Simulation summary

Task: estimate the r2SCAN result for Sc6Rh30Ge19 [Pm].
Answer: volume of the conventional unit cell 849.8 Å³ and number of formula units Z 1

Q: What does r2SCAN+rVV10 give for CoMnS2 [R3m, No. 160]?
A: The volume of the conventional unit cell (hexagonal axes) is 230.2 Å³, the number of atoms in the cell is 12 and the volume per atom is 19.18 Å³.

Task: estimate the PBE result for Co2PdPtCu4 [P4mm, No. 99].
Answer: volume of the conventional unit cell 102.1 Å³ and number of formula units Z 1

Q: What does HSE06 give for Y2Te3 [Fddd]?
A: The volume of the conventional unit cell (80 atoms) is 2813 Å³.